At the r2SCAN+rVV10 level, Cl6Pb2Sn (space group P2_1/c, No. 14) shows a heat of formation of -1.4 eV per atom.